Computed values

Compound  Symmetry  Functional  Remark  Net magnetic moment [μB/formula unit]
tetragonal BaMg(OH)₄  P4/nmm, #129  r2SCAN meta-GGA  -  0.00
orthorhombic Cs₂TeO₄  Pnma, #62  PBE0  -  0.00
Cd2PdNpO6  C2/m  r2SCAN+U  -  0.00
trigonal Ni₂Be₂Si  P3m1, #156  r2SCAN meta-GGA  -  0.00
cubic Mn₂₂SnB₆  Fm3̄m, #225  r2SCAN meta-GGA  -  3.70
orthorhombic MgCuGe  Pnma, #62  r2SCAN+rVV10  -  0.00
trigonal LiTi₂TaS₆  P3̄m1, #164  r2SCAN+rVV10  -  0.00
KCuTe  P63/mmc  r2SCAN meta-GGA  -  0.00
PbSb2O6-type CaSb₂O₆  -  r2SCAN+rVV10  -  0.00
hexagonal perovskite Ba₅Ta₄O₁₅  -  HSE06 hybrid DFT  -  0.00
SrGeO3  Pm-3m  r2SCAN meta-GGA  -  0.00
monoclinic Li₁₁BiO₈  C2/m, #12  r2SCAN meta-GGA  -  0.00
triclinic Na₂MnF₅  P1̄, #2  r2SCAN+U+rVV10  the magnetic order is undecided  4.0
tetragonal AgAl₅S₈  P4̄2m, #111  r2SCAN+rVV10  -  0.00
cubic PuGa₂  Fd3̄m, #227  DFT (PBEsol)  another spin order may be lower  5.46
BaMnV2O8  P-3  r2SCAN+U  -  3.0